Computed values

With r2SCAN meta-GGA, we obtain for Sr₂ScGaS₅ (Cmc2₁, orthorhombic) a mean on site force constant (Sr) of 76 N/m, a mean on site force constant (Sc) of 133 N/m, a mean on site force constant (Ga) of 178 N/m and a mean on site force constant (S) of 112 N/m.
Calculations on ReAlGe (I4mm, tetragonal) with r2SCAN meta-GGA yield a mean on site force constant (Re) of 287 N/m, a mean on site force constant (Al) of 171 N/m and a mean on site force constant (Ge) of 194 N/m.
Calculations on C₂H₁₃B₁₁KNO (C2/m, monoclinic) with r2SCAN+rVV10 yield a mean on site force constant (K) of 27 N/m, a mean on site force constant (B) of 453 N/m, a mean on site force constant (C) of 736 N/m, a mean on site force constant (O) of 443 N/m, a mean on site force constant (N) of 795 N/m and a mean on site force constant (H) of 168 N/m.
Calculations on Ta₅B₆ (Cmmm, orthorhombic) with r2SCAN meta-GGA yield a mean on site force constant (Ta) of 347 N/m and a mean on site force constant (B) of 228 N/m.
With r2SCAN+U, we obtain for AlCrW₂O₈ (P2/c, monoclinic) a mean on site force constant (Al) of 266 N/m, a mean on site force constant (Cr) of 353 N/m, a mean on site force constant (W) of 541 N/m and a mean on site force constant (O) of 256 N/m.
With r2SCAN meta-GGA, we obtain for MnNb₃S₆ (P6₃22, hexagonal) a mean on site force constant (Mn) of 79 N/m, a mean on site force constant (Nb) of 278 N/m and a mean on site force constant (S) of 175 N/m.
With r2SCAN meta-GGA, we obtain for Rb₂MnH₅ (P4/mmm, tetragonal) a mean on site force constant (Rb) of 31 N/m, a mean on site force constant (Mn) of 235 N/m and a mean on site force constant (H) of 51 N/m.
With r2SCAN meta-GGA, we obtain for antiperovskite tetracobalt nitride a mean on site force constant (Co) of 158 N/m and a mean on site force constant (N) of 308 N/m.
Calculations on GeSi (P3̄m1, trigonal) with r2SCAN meta-GGA yield a mean on site force constant (Ge) of 203 N/m and a mean on site force constant (Si) of 202 N/m.
With r2SCAN+rVV10, we obtain for 2H-indium arsenide a mean on site force constant (In) of 130 N/m and a mean on site force constant (As) of 151 N/m.
With r2SCAN meta-GGA, we obtain for cesium sodium hexacyanocobaltate(III) (P2₁/c, monoclinic) a mean on site force constant (Cs) of 19 N/m, a mean on site force constant (Na) of 49 N/m, a mean on site force constant (Co) of 597 N/m, a mean on site force constant (C) of 740 N/m and a mean on site force constant (N) of 625 N/m.
Calculations on BaGaAsO (P63mc) with r2SCAN meta-GGA yield a mean on site force constant (Ba) of 101 N/m, a mean on site force constant (Ga) of 175 N/m, a mean on site force constant (As) of 118 N/m and a mean on site force constant (O) of 147 N/m.
Calculations on RbFe(SO₄)₂ (P3̄, trigonal) with r2SCAN+U yield a mean on site force constant (Rb) of 30 N/m, a mean on site force constant (Fe) of 252 N/m, a mean on site force constant (S) of 1211 N/m and a mean on site force constant (O) of 364 N/m.
Calculations on palladium selenite (Pnma, orthorhombic) with r2SCAN meta-GGA yield a mean on site force constant (Pd) of 312 N/m, a mean on site force constant (Se) of 477 N/m and a mean on site force constant (O) of 239 N/m.
With r2SCAN meta-GGA, we obtain for spinel Y₂MgS₄ (Fd3̄m, cubic) a mean on site force constant (Y) of 147 N/m, a mean on site force constant (Mg) of 82 N/m and a mean on site force constant (S) of 108 N/m.
With r2SCAN+rVV10, we obtain for SrSn₃S₄ (Pm, monoclinic) a mean on site force constant (Sr) of 73 N/m, a mean on site force constant (Sn) of 86 N/m and a mean on site force constant (S) of 84 N/m.
With r2SCAN meta-GGA, we obtain for Ag2CdSiSe2S2 (C2) a mean on site force constant (Ag) of 47 N/m, a mean on site force constant (Cd) of 79 N/m, a mean on site force constant (Si) of 250 N/m, a mean on site force constant (Se) of 130 N/m and a mean on site force constant (S) of 147 N/m.
Calculations on Fe5SiB2 (I4/mcm) with r2SCAN meta-GGA yield a mean on site force constant (Fe) of 194 N/m, a mean on site force constant (Si) of 229 N/m and a mean on site force constant (B) of 180 N/m.
Calculations on La₂B₄O₉ (P1̄, triclinic) with r2SCAN meta-GGA yield a mean on site force constant (La) of 207 N/m, a mean on site force constant (B) of 515 N/m and a mean on site force constant (O) of 347 N/m.
With r2SCAN+U, we obtain for Y₂CrVO₈ (F222, orthorhombic) a mean on site force constant (Y) of 206 N/m, a mean on site force constant (Cr) of 732 N/m, a mean on site force constant (V) of 817 N/m and a mean on site force constant (O) of 241 N/m.
With r2SCAN+rVV10, we obtain for Sn₃Se₄ (R3̄m, rhombohedral) a mean on site force constant (Sn) of 82 N/m and a mean on site force constant (Se) of 71 N/m.
Calculations on InSbSe₄ (P2/m, monoclinic) with r2SCAN+rVV10 yield a mean on site force constant (In) of 107 N/m, a mean on site force constant (Sb) of 159 N/m and a mean on site force constant (Se) of 95 N/m.
Calculations on tin(II) telluride (R3m, rhombohedral) with r2SCAN+rVV10 yield a mean on site force constant (Sn) of 43 N/m and a mean on site force constant (Te) of 56 N/m.
Calculations on SnGe₄O₉ (C2, monoclinic) with r2SCAN meta-GGA yield a mean on site force constant (Sn) of 96 N/m, a mean on site force constant (Ge) of 528 N/m and a mean on site force constant (O) of 279 N/m.